Calculated properties

* tetragonal ZnCuBr4 (#82): r²SCAN+rVV10 E above hull 57 meV per atom, cohesion energy 2.62 eV atom⁻¹, crystallographic density D_x 4.36 g/cm3
* azurite (Cu3(CO3)2(OH)2): r2SCAN E above hull 0.0 meV per atom, cohesion energy 4.72 eV atom⁻¹, crystallographic density D_x 3.76 g/cm3 [experiment: density 3.77 g/cm³ (azurite, specific gravity)]
* monoclinic Cs3PuO4(OH)2·H2O (#14): r²SCAN+U E above hull 0.0 meV per atom, crystallographic density D_x 5.10 g/cm3
* monoclinic CsLaSe2O6 (#15): r2SCAN E above hull 0.0 meV per atom, cohesion energy 4.58 eV atom⁻¹, crystallographic density D_x 4.68 g/cm3
* monoclinic PmPr2Rb3O6 (#12): r2SCAN (remark: 4f levels left out) E above hull 1 meV per atom, crystallographic density D_x 5.66 g/cm3
* Rb2OsBr4Cl2 (C2/m): r²SCAN+rVV10 E above hull 31 meV per atom, cohesion energy 3.29 eV atom⁻¹, crystallographic density D_x 4.67 g/cm3, formation energy E_f calculated with spin–orbit coupling (SOC) -1.204 eV atom⁻¹
* tetragonal MgK2GeTe4 (#121): r²SCAN+rVV10 E above hull 0.0 meV per atom, cohesion energy 3.07 eV atom⁻¹, crystallographic density D_x 4.37 g/cm3, formation energy E_f calculated with spin–orbit coupling (SOC) -0.849 eV atom⁻¹
* SrTeO4 (Pbcn): r2SCAN E above hull 0.0 meV per atom, cohesion energy 4.53 eV atom⁻¹, crystallographic density D_x 5.01 g/cm3, formation energy E_f calculated with spin–orbit coupling (SOC) -1.951 eV atom⁻¹
* Pb2Br3F (C2/m): r²SCAN+rVV10 E above hull 83 meV per atom, cohesion energy 3.31 eV atom⁻¹, crystallographic density D_x 6.29 g/cm3, formation energy E_f calculated with spin–orbit coupling (SOC) -1.285 eV atom⁻¹
* monoclinic Tl2KBrF2 (#11): r²SCAN+rVV10 E above hull 28 meV per atom, cohesion energy 3.39 eV atom⁻¹, crystallographic density D_x 6.20 g/cm3, formation energy E_f calculated with spin–orbit coupling (SOC) -1.857 eV atom⁻¹
* K2WF7 (C2/c): r²SCAN+U E above hull 31 meV per atom, crystallographic density D_x 3.99 g/cm3
* monoclinic Ti2MgCaO6 (#15): r2SCAN E above hull 91 meV per atom, cohesion energy 6.27 eV atom⁻¹, crystallographic density D_x 3.10 g/cm3
* monoclinic In2K2As3 (#14): r²SCAN+rVV10 E above hull 0.0 meV per atom, cohesion energy 2.90 eV atom⁻¹, crystallographic density D_x 4.37 g/cm3
* triclinic Y12Si5S28 (#1): r2SCAN E above hull 14 meV per atom, cohesion energy 5.30 eV atom⁻¹, crystallographic density D_x 3.67 g/cm3 [experiment: Y6Si2.5S14 (alloy, hexagonal, P63): density 3.73 g/cm³ (X-ray density)]
* monoclinic TlScC2O6 (#15): r2SCAN E above hull 0.0 meV per atom, cohesion energy 5.87 eV atom⁻¹, crystallographic density D_x 4.66 g/cm3, formation energy E_f calculated with spin–orbit coupling (SOC) -2.008 eV atom⁻¹
* tetragonal PbTl2I2Cl2 (#139): r²SCAN+rVV10 E above hull 81 meV per atom, cohesion energy 2.87 eV atom⁻¹, crystallographic density D_x 5.85 g/cm3, formation energy E_f calculated with spin–orbit coupling (SOC) -0.869 eV atom⁻¹